formula	symmetry	theory	result
LiAgTaNbO6	R3	PBE	unit cell volume (hexagonal axes) 359.0 Å³; number of atoms in the cell 30
CsCuSnS3	P222_1	r2SCAN+rVV10	unit cell volume 299.2 Å³; number of atoms in the cell 12
NiB	Pnma	r2SCAN	unit cell volume 63.37 Å³; number of formula units Z 4
LiCa2ReN4	P2_1/m	r2SCAN	unit cell volume (16 atoms) 212.2 Å³
ScGaAl2O6	P-3m1	PBEsol	unit cell volume (10 atoms) 99.50 Å³; volume per atom 9.950 Å³
MgAg2SiS4	I-42m	r2SCAN	unit cell volume (16 atoms) 345.8 Å³
HfZrO4 (HZO)	Pc	PBEsol	unit cell volume 138.0 Å³; number of atoms in the cell 12
MnBe4	R-3m	r2SCAN	unit cell volume (hexagonal axes, Z = 3) 131.7 Å³; volume per atom 8.780 Å³
PbZrO3 (PZO)	Amm2	LDA	unit cell volume 139.5 Å³; number of formula units Z 2; volume per atom 13.95 Å³
CaPbCdO2ICl	Cm	r2SCAN+rVV10	unit cell volume 318.1 Å³; number of formula units Z 2
half-Heusler TiCoSn	-	BEEF-vdW	unit cell volume 213.4 Å³; number of formula units Z 4
Y(OH)2Cl	P2_1/m	r2SCAN+rVV10	unit cell volume (12 atoms) 139.7 Å³
Zr3TaW8	P3m1	HISS	unit cell volume 217.0 Å³; number of atoms in the cell 12; volume per atom 18.08 Å³
BeAg2SnSe4	I-4	r2SCAN	unit cell volume 392.1 Å³; number of formula units Z 2; volume per atom 24.51 Å³
NbMoN2	P-3m1	r2SCAN	unit cell volume (Z = 2) 84.20 Å³
Pd2SnBi2	Cmc2_1	r2SCAN+rVV10	unit cell volume 452.6 Å³; number of formula units Z 4; volume per atom 22.63 Å³